DFT results

When Sr2CuO2I2 in I4/mmm, no. 139 is calculated with r2SCAN+U+rVV10, the average Sr Bader charge is 1.54 e, the average Cu Bader charge is 1.03 e, the average O Bader charge is -1.32 e and the average I Bader charge is -0.73 e.
We ran r²SCAN on Sc4Pd9Al24 in P-1, no. 2 and found that its average Sc Bader charge is 1.46 e, its average Pd Bader charge is -3.88 e and its average Al Bader charge is 1.21 e.
When La2CoC in Immm, no. 71 is calculated with r2SCAN+rVV10, the average La Bader charge is 0.98 e, the average Co Bader charge is -0.41 e and the average C Bader charge is -1.55 e.
When Ba2AcPaN4 in P2/m, no. 10 is calculated with r²SCAN, the average Ba Bader charge is 1.33 e, the average Ac Bader charge is 1.95 e, the average Pa Bader charge is 2.47 e and the average N Bader charge is -1.77 e.
We ran r²SCAN on HfNbSnB in P-3m1, no. 164 and found that its average Hf Bader charge is 1.54 e, its average Nb Bader charge is 1.15 e, its average Sn Bader charge is -0.78 e and its average B Bader charge is -1.91 e.
We ran r²SCAN on V5Se4 in C2/m, no. 12 and found that its average V Bader charge is 0.90 e and its average Se Bader charge is -1.12 e.
We ran r²SCAN on VMn4Co10Ga5 in R-3m, no. 166 and found that its average V Bader charge is 1.02 e, its average Mn Bader charge is 0.54 e, its average Co Bader charge is -0.40 e and its average Ga Bader charge is 0.17 e.
We ran r²SCAN on Y2AgAl3 in Cm, no. 8 and found that its average Y Bader charge is 1.55 e, its average Ag Bader charge is -1.82 e and its average Al Bader charge is -0.43 e.